Simulation summary

With DFT-r2SCAN, we obtain for SrGd2Se4 in Fd-3m a cell volume V of 1849 Å³ and a number of formula units Z of 8.
With OFR2, we obtain for tetragonal Fe2 V1 in I4/mmm (remark: doubtful) a cell volume V (6 atoms) of 69.68 Å³.
Calculations on matlockite-type PbFI with MACE-MPA-0 (machine-learned potential) yield a cell volume V (Z = 2) of 176.3 Å³.
With r²SCAN+U, we obtain for trigonal Fe2 O9 Sr3 Te1 in P3̄m1 a cell volume V (15 atoms) of 185.5 Å³ and a volume per atom of 12.37 Å³.
With r²SCAN+rVV10, we obtain for BiInTe2 in R-3m a cell volume V (hexagonal axes, Z = 3) of 393.6 Å³.
Calculations on tetragonal Bi1 Co1 S3 in P4mm with DFT-PBEsol yield a cell volume V (Z = 1) of 96.93 Å³ and a volume per atom of 19.39 Å³.
Calculations on YPt6Sb in P4/mmm with DFT-PBEsol yield a cell volume V of 132.4 Å³, a number of formula units Z of 1 and a volume per atom of 16.55 Å³.
Calculations on rhombohedral Al2 Ba1 O6 Sc1 in R3̄ with OFR2 yield a cell volume V (hexagonal axes) of 421.0 Å³ and a number of atoms in the cell of 30.